Computed values

Q: What does r²SCAN give for PdCu2Zn5 (I4/mmm)?
A: The interband ε2 at 0.5 eV is 92, the interband ε2 at 0.75 eV is 35, the interband ε2 at 1 eV is 17, the interband ε2 at 1.25 eV is 10, the interband ε2 at 1.5 eV is 7.3 and the interband ε2 at 2 eV is 7.1.

Task: estimate the r²SCAN result for Cu2ZnGa (Fm-3m).
Answer: interband ε2 at 3 eV 15 and interband ε2 at 5 eV 6.5

Q: What does r²SCAN give for NbPt4Be3 (P4/mmm)?
A: The interband ε2 at 3 eV is 16 and the interband ε2 at 5 eV is 9.0.

Task: estimate the r²SCAN result for SrLa2Si2 (P4/mbm).
Answer: interband ε2 at 0.5 eV 16, interband ε2 at 0.75 eV 15, interband ε2 at 1 eV 12, interband ε2 at 1.25 eV 24, interband ε2 at 1.5 eV 24 and interband ε2 at 2 eV 18